| Formula | Symmetry | Method | Excess of the smallest direct bandgap over the fundamental bandgap at the DD-r2SCANH level [eV] |
|---|---|---|---|
| Rb2MgCl4 | I4/mmm | DD-r2SCANH with spin-orbit coupling | 0.18 |
| calcite-type MgCO3 | - | DD-r2SCANH | 0.45 |
| Cs2BaCeO4 | C2/m | DD-r2SCANH with spin-orbit coupling | 0.13 |
| Si3P2H6 | I2_13 | DD-r2SCANH | 0.07 |